## Bi3TiSbO9 (P2_1)
DFT-r2SCAN results
largest shear thickness coupling k2: 6.7 %
largest clamped film e31f: 2.82 C/m²
largest harvesting figure: 13.8 GPa

## CsAsSe2 (Pbca), Se_i defect
DFT-HSE06 results
remark: further charges may be stable
transition level above valence band (0/-2): 1.53 eV
transition level below conduction band (0/-2): 0.47 eV

## Ba2Pd4GaAs3 (P-4m2)
DFT-r2SCAN results
unscreened plasma energy of free electrons: 3.89 eV
least unscreened plasma energy over polarisations: 2.33 eV
lowest plasmon: 12.46 eV
plasmonic quality −ε1/ε2 at 633 nm: 0.44
sunlight absorbed by an opaque piece: 43 %
daylight through a 10 nm film: 48 %

## Y3Ge5(001)/cubic lanthanum(110)
r2SCAN+rVV10 results
work of separation: 2.46 J/m²
shortest distance across: 2.80 Å
contact potential: 1.48 eV

## LaTa2Ir2 (Fmmm)
HISS results
computed band gap: 0.00 eV

## InSiTe3 (R-3), temperature: 600, bands: hse06, doping: 19
Boltzmann transport with scattering in proportion to the density of states (r2SCAN's bands fitted to HSE06's, with spin-orbit coupling) results
Seebeck coefficient with 10¹⁹ electrons per cm³ at 600 K, with scattering in proportion to the density of states: -375 μV/K
Seebeck coefficient with 10¹⁹ holes per cm³ at 600 K, with scattering in proportion to the density of states: 297 μV/K

## Sc3CuC2 (P63/mmc)
DFT-r2SCAN results
remark: metallic, and in good metals electrons carry most of the heat
bulk over shear modulus: 1.83
longitudinal sound speed: 6.42 km/s
transverse sound speed: 3.61 km/s
mean sound speed: 4.01 km/s
Debye temperature: 482 K
minimum lattice thermal conductivity: 1.2 W/(m K)

## CaMg2Ti2O7 (Cmc2_1)
DFT-r2SCAN results
bulk modulus: 170 GPa

## Hf2AlSi3 (Amm2)
DFT-r2SCAN results
absorption of a small sphere in water (400 to 700 nm): 9.5 μm²/μm³
absorption of a small sphere in water (700 to 1350 nm): 4.8 μm²/μm³

## CaGa2TiO6 (R3)
MACE-MPA-0 (machine-learned potential) results
elastic constant C44: 47.80 GPa
Poisson's ratio (Hill average): 0.343
longitudinal speed of sound in a polycrystal: 6.832 km/s
transverse speed of sound in a polycrystal: 3.337 km/s
elastic Debye temperature: 500.8 K

## Sr3Rh3Cu8 (Immm)
DFT-r2SCAN results
volume: 18.5 Å³ per atom

## WMo2Fe (Cmmm)
DFT-r2SCAN results
nearest neighbours (Mo–Fe): 2.61 Å
nearest neighbours (W–W): 2.68 Å

## Ba2CaBiO6 (Fm-3m)
DFT-r2SCAN results
net moment: 0.10 μB per atom

## Ag2TaNbO6 (R3)
DFT-r2SCAN results
mean electron mass: 0.77 electron masses

## Sc5As3 (P6_3/mcm)
DFT-r2SCAN results
net moment: 0.00 μB per atom

## NaH2PO4·H2O (Pna2_1)
DFT-r2SCAN results
strongest infrared line: 2829 cm-1
strongest infrared line's intensity: 1966 km/mol
total infrared intensity: 11710 km/mol
highest polar longitudinal frequency: 3655 cm-1

## Y2C, (11-20) film, about 7 Å thick
r2SCAN+SOC results
density of states within about 0.2 eV of the Fermi level: 0.754 states/eV per atom

## Ca2Pt3O8 (R-3m)
DFT-r2SCAN results
bulk modulus: 133 GPa

## C14H14N4Se6 (P-1)
HSE06+D3(BJ) results
energy of formation: 0.09 eV per atom

## SiTeSe (P21/c)
r2SCAN+rVV10 results
density: 4.35 g/cm³
energy above competing phases: 4 meV/atom
cohesive energy: 3.63 eV/atom

## Rh2InSi (Cmcm)
DFT-r2SCAN results
plasma frequency: 4.50 eV
rms Fermi velocity: 6.29 ×10⁵ m/s
resistivity times mean free path: 16.2 ×10⁻¹⁶ Ω m²
lowest plasma frequency: 3.23 eV
highest plasma frequency: 5.39 eV
resistivity times mean free path along best axis: 11.5 ×10⁻¹⁶ Ω m²

## La8IrGa3 (P6_3mc)
DFT-r2SCAN results
electrons per atom (filled shells, Ga 4s): 1.2
band centre from the Fermi level (filled shells, Ga 4s): -5.86 eV
electrons per atom (filled shells, Ga 4p): 2.2
band centre from the Fermi level (filled shells, Ga 4p): -1.34 eV

## LaHoPdSe3 (P2_1/m)
DFT-r2SCAN results
mean electron mass: 0.43 electron masses

## Na2LiAlP2 (Cmce), at 300 K
DFT-r2SCAN results
lattice thermal conductivity within one 100 nm grain (a): 3.4 W/(m K)
lattice thermal conductivity within one 100 nm grain (b): 1.8 W/(m K)
lattice thermal conductivity within one 100 nm grain (c): 3.2 W/(m K)